Calculated properties

formula & space group & theory & remark & result \\
\hline
Al1 In1 N2 & P-6m2 & r²SCAN & - & conventional cell volume 50.45 Å³; number of formula units Z 1 \\
Cu3 Ni1 Ti3 W2 & Cmcm & r²SCAN & - & conventional cell volume 501.1 Å³; number of atoms in the cell 36 \\
Ba1 F6 Mo1 & R-3 & HSE & - & conventional cell volume (hexagonal axes, Z = 3) 563.3 Å³ \\
B2 CoFe & - & SevenNet-0 (machine-learned potential) & - & conventional cell volume (2 atoms) 23.05 Å³ \\
NaBeAs & P4/nmm & HSE & - & conventional cell volume 103.2 Å³; number of formula units Z 2; volume per atom 17.19 Å³ \\
Ce1 Zr3 & Pm-3m & GGA-PBE & - & conventional cell volume 97.76 Å³; number of atoms in the cell 4 \\
Mo3 Ru1 W2 & P4/mmm & GGA-PBEsol & - & conventional cell volume (6 atoms) 91.28 Å³ \\
Au2 Br4 K1 Rb5 & C2/m & HSE & - & conventional cell volume 1021 Å³; number of formula units Z 2; volume per atom 42.54 Å³ \\
Al5 As2 Sb3 & Imm2 & r²SCAN & - & conventional cell volume 533.4 Å³; number of formula units Z 2 \\
N4 Si1 Sn1 Zn2 & I-4 & r2SCAN+D3(BJ) & - & conventional cell volume 186.2 Å³; number of formula units Z 2 \\
Rb2NaGdCl6 & Fm-3m & PBE+U & - & conventional cell volume (Z = 4) 1278 Å³ \\
HgCr2Se4 & Fd-3m & GGA-PBE & - & conventional cell volume 1290 Å³; number of atoms in the cell 56 \\
Cl2 Mn1 S4 Sc2 & I4/mmm & GGA-PBE & - & conventional cell volume (18 atoms) 512.6 Å³ \\
full-Heusler MnCo₂Al & - & vdW-DF-C09 & - & conventional cell volume (16 atoms) 180.0 Å³; volume per atom 11.25 Å³ \\
VCl3 & R-3 & LDA & - & conventional cell volume (hexagonal axes) 480.1 Å³; number of formula units Z 6 \\
Sr3Fe2O4Br2 & I4/mmm & GGA-PBEsol & - & conventional cell volume (22 atoms) 375.1 Å³; volume per atom 17.05 Å³ \\
BaSnO3 & P63/mmc & r²SCAN & - & conventional cell volume (Z = 6) 440.5 Å³ \\
SnO2 & Imma & PET-OMAD-S (machine-learned potential) & - & conventional cell volume (Z = 8) 519.7 Å³; volume per atom 21.65 Å³ \\
C1 Cr2 Ge2 La1 & P4/mmm & GGA-PBEsol & - & conventional cell volume 88.79 Å³; number of atoms in the cell 6 \\
Mg1 Ni1 Sb2 Sc1 & R3m & r²SCAN & - & conventional cell volume (hexagonal axes) 322.5 Å³; number of formula units Z 3 \\
C3 Mo4 & R3m & GGA-PBEsol & - & conventional cell volume (hexagonal axes) 230.9 Å³; number of atoms in the cell 21 \\
barium monosilicide & Cmcm & GGA-PBEsol & - & conventional cell volume 240.3 Å³; number of atoms in the cell 8; volume per atom 30.04 Å³ \\
Co1 Cr4 Mg1 O8 & F-43m & rigid-ion Morse (force field) & not the ground state & conventional cell volume 590.3 Å³; number of formula units Z 4 \\
Pt5Pd & P4/mmm & MS1 & - & conventional cell volume 88.36 Å³; number of formula units Z 1 \\